[CAM-B3LYP] CdZrF6 [P-31c], -1.5% biaxial strain in the (0001) plane: calculated band gap = 11.31 eV
[r2SCAN+rVV10] a-Se0.53Sb0.34As0.13 (remark: a learned potential made the glass; its conductivities tend to be high): Cahill minimum lattice thermal conductivity at 300 K = 0.27 W/mK, Cahill–Pohl κ_min in the high-temperature limit = 0.27 W/mK, longitudinal sound velocity = 2.26 km/s, shear wave velocity = 1.22 km/s
[HSE06 + SOC] K2SrCdSb2 [Pmc21]: thermoelectric power of the undoped crystal at 600 K = -361 uV/K, thermoelectric power of the undoped crystal at 900 K = -262 uV/K
[r2SCAN] MoNi14Ga [P4/mmm]: Mo 4d orbital occupancy per atom = 5.4, normalized first moment of the occupied Mo 4d projected density of states about E_F = -3.55 eV, Ni 3d orbital occupancy per atom = 8.8, normalized first moment of the occupied Ni 3d projected density of states about E_F = -2.23 eV, Ga 4s orbital occupancy per atom = 1.3, normalized first moment of the occupied Ga 4s projected density of states about E_F = -8.06 eV
[r2SCAN] NaP2 [C2/m], T = 600 K: frequency below which phonons contribute 50% of κ_L = 82 cm⁻¹, frequency below which phonons contribute 90% of κ_L = 441 cm⁻¹
[r2SCAN+U] Ba2Cu(AsO4)2 [P-1]: mean atoms-in-molecules (AIM) basin volume for Ba = 23.7 Å³, mean atoms-in-molecules (AIM) basin volume for Cu = 10.8 Å³, mean atoms-in-molecules (AIM) basin volume for As = 7.8 Å³, mean atoms-in-molecules (AIM) basin volume for O = 15.6 Å³
[r2SCAN] Ni9ZnAs2 [I4/mmm]: N(E_F) = 0.59 per eV per atom
[rev-vdW-DF2] BaSrPt [P3m1], (11-20) surface, 6.6 Å film (remark: doubtful: it includes the strain energy of another functional's geometry): surface energy γ = 0.62 J/m2